Calculated properties

We ran r2SCAN on orthorhombic CuMgAuO2 [Amm2] and found that its volume of the conventional unit cell (160 atoms) is 1859 Å³ and its volume per atom is 11.62 Å³.
We ran HSE06 on triclinic Rb2Al2As2O [P-1] and found that its unit cell volume (7 atoms) is 170.7 Å³.
When Ag2CuI3 [Cmc21] is calculated with r²SCAN+rVV10, the unit cell volume is 761.0 Å³ and the number of atoms in the cell is 24.
When monoclinic Sr2GeS4 [P21/m] is calculated with r2SCAN, the volume of the unit cell is 355.3 Å³ and the number of atoms in the cell is 14.
We ran optB88-vdW on trigonal ScYAl2O6 [P-3m1] and found that its unit cell volume (Z = 1) is 113.2 Å³.
We ran r2SCAN on Ba3SrIr2O8 [Amm2] and found that its conventional cell volume is 422.1 Å³ and its number of formula units Z is 2.
When tetragonal CdScSe2 [P4/mmm] is calculated with LDA, the conventional cell volume (Z = 1) is 84.01 Å³.
When orthorhombic tin monoxide [Cmc21] is calculated with rev-vdW-DF2, the volume of the conventional unit cell (16 atoms) is 287.2 Å³.
When orthorhombic Lu3Ir3Ga8 [Immm] is calculated with r2SCAN, the unit-cell volume (28 atoms) is 487.8 Å³.
When trigonal Hg2SeTe [P3m1] is calculated with MACE-MPA-0 (machine-learned potential), the volume of the unit cell is 136.2 Å³, the number of atoms in the cell is 4 and the volume per atom is 34.06 Å³.
When tetragonal BaSrLa2Ir [P4/mmm] is calculated with r2SCAN, the unit-cell volume is 204.1 Å³ and the number of formula units Z is 1.
We ran PBEsol on cubic TiGe [Fm-3m] and found that its unit-cell volume is 134.7 Å³ and its number of formula units Z is 4.